With r2SCAN + SOC, we obtain for Y₂CoGe₂ [C2/m] a magnetocrystalline anisotropy energy per unit volume of 0.17 MJ/m³, a MCA energy of 0.10 meV per magnetic atom and a spin contribution to the magnetization of 0.06 T. Calculations on Ti6AuBi2 [P-62m] with r2SCAN + SOC yield a magnetocrystalline anisotropy energy per unit volume of 0.12 MJ/m³ and a MCA energy of 0.063 meV per magnetic atom. Calculations on AgCrSe₂ (silver chromium diselenide) [R3̄m] with r2SCAN + SOC yield a magnetocrystalline anisotropy energy per unit volume of -0.27 MJ/m³ and a MCA energy of -0.16 meV per magnetic atom. With r2SCAN + SOC, we obtain for BaMnO₂Cl [Cmcm] a magnetocrystalline anisotropy energy per unit volume of 0.88 MJ/m³ and a MCA energy of 0.57 meV per magnetic atom. Calculations on Co5RuAl6 [Cmmm] with r2SCAN + SOC yield a magnetocrystalline anisotropy energy per unit volume of 0.11 MJ/m³ and a MCA energy of 0.024 meV per magnetic atom. With r2SCAN + SOC, we obtain for Ba2ZnRhO6 [Fm-3m] a magnetocrystalline anisotropy energy per unit volume of 0.45 MJ/m³ and a MCA energy of 0.37 meV per magnetic atom. Calculations on LaMnC₂ [Cc] with r2SCAN + SOC yield a magnetocrystalline anisotropy energy per unit volume of 0.24 MJ/m³, a MCA energy of 0.086 meV per magnetic atom, an anisotropy field B_a of 1.3 T, a hardness parameter κ of 1.18, a theoretical (BH)_max of 43 kJ/m³ and a spin contribution to the magnetization of 0.46 T. Calculations on Cr₂Fe₃Al₃ [Immm] with r2SCAN + SOC yield a magnetocrystalline anisotropy energy per unit volume of 1.21 MJ/m³ and a MCA energy of 0.15 meV per magnetic atom. Calculations on Mn₂Pt₉Cu [P4/mmm] with r2SCAN + SOC yield a magnetocrystalline anisotropy energy per unit volume of -1.84 MJ/m³ and a MCA energy of -1.0 meV per magnetic atom. Calculations on Co₃PtAl₄ [P4/mmm] with r2SCAN + SOC yield a magnetocrystalline anisotropy energy per unit volume of -3.71 MJ/m³ and a MCA energy of -0.76 meV per magnetic atom. Calculations on CrNi6Ir [I4/mmm] with r2SCAN + SOC yield a magnetocrystalline anisotropy energy per unit volume of 3.20 MJ/m³ and a spin contribution to the magnetization of 0.15 T. Calculations on Rb₃Cd₂CrCl₉ [C2/m] with r2SCAN + SOC yield a magnetocrystalline anisotropy energy per unit volume of 0.15 MJ/m³, a MCA energy of 0.36 meV per magnetic atom and a spin contribution to the magnetization of 0.12 T. With r2SCAN + SOC, we obtain for V3Mn2Ga2 [R-3m] a magnetocrystalline anisotropy energy per unit volume of -0.47 MJ/m³ and a MCA energy of -0.056 meV per magnetic atom. Calculations on ZrVFe [Imma] with r2SCAN + SOC yield a magnetocrystalline anisotropy energy per unit volume of 0.49 MJ/m³, a MCA energy of 0.072 meV per magnetic atom and a spin contribution to the magnetization of 0.12 T. With r2SCAN + SOC, we obtain for FeIr₄CuGa₂ [P4/mmm] a magnetocrystalline anisotropy energy per unit volume of -5.36 MJ/m³, a MCA energy of -3.6 meV per magnetic atom and a spin contribution to the magnetization of 0.48 T. With r2SCAN + SOC, we obtain for Hf₂CrAl [P4/mmm] a magnetocrystalline anisotropy energy per unit volume of -3.23 MJ/m³, a MCA energy of -1.4 meV per magnetic atom and a spin contribution to the magnetization of 0.12 T.